First-principles data

a-GeO2-SiO2 (39 mol% SiO2, balance GeO2) | r²SCAN with HSE06's shift (remark: a learned potential made the glass) | calculated E_Tauc: 5.202 eV | n at 633 nm: 1.563
a-Si0.69Al0.31O1.66N0.12 | r²SCAN with HSE06's shift (remark: a learned potential made the glass) | calculated E_Tauc: 6.319 eV | n at 633 nm: 1.552
a-SiO2-MgO-Al2O3 (molar ratio 87.6:9.3:3.1) | r²SCAN with HSE06's shift (remark: a learned potential made the glass) | calculated E_Tauc: 7.071 eV | n at 633 nm: 1.490
a-Se47As28Ge25 | r²SCAN with HSE06's shift (remark: a learned potential made the glass; this method failed a lab check: Tauc gap, between like materials) | calculated E_Tauc: 1.243 eV
amorphous Si92Ti8 oxide | r²SCAN with HSE06's shift (remark: a learned potential made the glass) | calculated E_Tauc: 5.066 eV | n at 633 nm: 1.511
a-HfO2-Al2O3-TiO2-La2O3 (molar ratio 71.3:14:11.7:2.9) | r²SCAN with HSE06's shift (remark: a learned potential made the glass) | calculated E_Tauc: 4.491 eV | n at 633 nm: 2.026
a-Ta2O5-BaO (molar ratio 50.4:49.6) | r²SCAN with HSE06's shift (remark: a learned potential made the glass) | calculated E_Tauc: 4.981 eV | n at 633 nm: 1.939
a-Si0.75Al0.25O1.53N0.23 | r²SCAN with HSE06's shift (remark: a learned potential made the glass) | calculated E_Tauc: 6.030 eV | n at 633 nm: 1.565
a-Al2O3-TeO2 (molar ratio 43.9:56.1) | r²SCAN with HSE06's shift (remark: a learned potential made the glass) | calculated E_Tauc: 3.928 eV | n at 633 nm: 1.900
a-Se64Ge30In6 | r²SCAN with HSE06's shift (remark: a learned potential made the glass; this method failed a lab check: Tauc gap, between like materials) | calculated E_Tauc: 1.548 eV
amorphous Ta81Bi12Zr7 oxide | r²SCAN with HSE06's shift (remark: a learned potential made the glass) | calculated E_Tauc: 4.488 eV | n at 633 nm: 2.166
a-ZrO2-WO3 (molar ratio 71:29) | r²SCAN with HSE06's shift (remark: a learned potential made the glass) | calculated E_Tauc: 4.242 eV | n at 633 nm: 2.110
a-SiO2-BaO-P2O5-GeO2 (molar ratio 64.1:19.6:8.7:7.6) | r²SCAN with HSE06's shift (remark: a learned potential made the glass) | calculated E_Tauc: 6.330 eV | n at 633 nm: 1.548
a-Ta2O5-ZrO2-HfO2 (molar ratio 51.5:25.8:22.7) | r²SCAN with HSE06's shift (remark: a learned potential made the glass) | calculated E_Tauc: 4.66 eV | n at 633 nm: 2.129
a-Al0.3Mg0.28Si0.27Zr0.15O0.63N0.63 | r²SCAN with HSE06's shift (remark: a learned potential made the glass) | calculated E_Tauc: 3.932 eV | n at 633 nm: 1.978
a-Te52S35Ge13 | r²SCAN with HSE06's shift (remark: a learned potential made the glass; this method failed a lab check: Tauc gap, between like materials) | calculated E_Tauc: 0.963 eV
amorphous Ge32Sb26Te28Se14 | r²SCAN with HSE06's shift (remark: a learned potential made the glass; this method failed a lab check: Tauc gap, between like materials) | calculated E_Tauc: 0.478 eV
a-Ta2O5-HfO2-Nb2O5 (molar ratio 46.3:37.4:16.3) | r²SCAN with HSE06's shift (remark: a learned potential made the glass) | calculated E_Tauc: 4.303 eV | n at 633 nm: 2.149
a-HfO2-La2O3-Ta2O5-SiO2 (molar ratio 60.3:18.6:9.6:11.5) | r²SCAN with HSE06's shift (remark: a learned potential made the glass) | calculated E_Tauc: 5.347 eV | n at 633 nm: 2.005
a-Hf0.64Si0.2Zr0.16O1.66N0.23 | r²SCAN with HSE06's shift (remark: a learned potential made the glass) | calculated E_Tauc: 4.234 eV | n at 633 nm: 2.091